{"formula": "Ba5LaO6", "sg": "C2/m, no. 12", "xc": "r2SCAN", "calculated band gap [eV]": 0.00}
{"formula": "Rb2PtAs2S6", "sg": "P-3, no. 147", "xc": "r2SCAN+rVV10", "nearest neighbours (As–S) [Å]": 2.27, "nearest neighbours (Pt–S) [Å]": 2.40, "nearest neighbours (Rb–S) [Å]": 3.34}
{"formula": "Sr24MgIr7O48", "sg": "P-1, no. 2", "xc": "HSE06", "calculated band gap [eV]": 1.86}
{"formula": "CsCl-type TlI", "sg": "Pm-3m, no. 221", "xc": "HSE06", "electronic permittivity": 6.32, "refractive index": 2.51, "birefringence": 0.000, "reflectance below the gap": 0.186, "electronic polarisability [Å³ per formula unit]": 11.2, "measured": "refractive index = 2.78 (cubic, at 589 nm); TlI (Cmcm): electronic permittivity = 7.7 (square of refractive index, labelled sodium D line)"}
{"formula": "Hf3N2", "sg": "P-3m1, no. 164", "xc": "r2SCAN", "states at Fermi level with spin-orbit coupling [per eV per atom]": 0.51, "cohesive energy with spin-orbit coupling [eV/atom]": 7.04}
{"formula": "kesterite Ag2ZnSnS4", "case": "tin-on-zinc antisite defect (SnZn), in the growth that favours it most", "xc": "r2SCAN with HSE06 band edges", "remark": "further charges may be stable", "formation energy with Fermi level in mid gap [eV]": 0.76}
{"formula": "LiHgPdF6", "sg": "P42nm, no. 102", "xc": "r2SCAN", "volume [Å³/atom]": 13.2}
{"formula": "Cd2ZnS3", "sg": "Imm2", "case": "(132) surface, ending in S over Cd2ZnS, from the bulk band edges", "xc": "r2SCAN", "surface electron affinity [eV]": 4.41}